| Formula | Symmetry | Theory | Result |
|---|---|---|---|
| PdAuAgSn₂ intermetallic | #156 | SCAN+rVV10 | volume of the conventional unit cell (Z = 1) 100.6 Å³ |
| Sr2OsH6 | Fm-3m | PET-OMAD-S (machine-learned potential) | volume of the conventional unit cell (36 atoms) 429.7 Å³; volume per atom 11.94 Å³ |